Simulation summary

GGA-PBEsol gives rhombohedral TlSe3Cl (R3m) (remark: doubtful) a direction-averaged optical dielectric constant of 7.407 and a long-wavelength refractive index n∞ averaged over polarisation directions of 2.721.
r²SCAN+D3(BJ)-ATM gives monoclinic Rb2LaYTe4 (P2/m) a direction-averaged optical dielectric constant of 5.636 and a long-wavelength refractive index n∞ averaged over polarisation directions of 2.374.
r²SCAN predicts that monoclinic K2Na2ZrS3Se (Cm) (remark: doubtful: the cells may differ in a second way, such as a distortion that only some of them made, so their differences needn't come from the stated change) has a direction-averaged optical dielectric constant of 2.866.
GGA-PBEsol predicts that orthorhombic HfSiGe2O8 (Cmmm) has a direction-averaged optical dielectric constant of 4.383 and a long-wavelength refractive index n∞ averaged over polarisation directions of 2.094.
GGA-PBEsol gives half-Heusler VCoSn (F-43m) (remark: doubtful) a direction-averaged optical dielectric constant of 31.25 and a long-wavelength refractive index n∞ averaged over polarisation directions of 5.590.
GGA-PBEsol predicts that monoclinic Cd2MgHg2ZnS6 (Cm) (ε_biax = -3% in the (001) plane, all other strains zero) (remark: doubtful) has a direction-averaged optical dielectric constant of 6.766 and a long-wavelength refractive index n∞ averaged over polarisation directions of 2.601.
SOGGA predicts that AlInGaAsP2 (C2221) (remark: doubtful) has a direction-averaged optical dielectric constant of 10.76 and a long-wavelength refractive index n∞ averaged over polarisation directions of 3.281.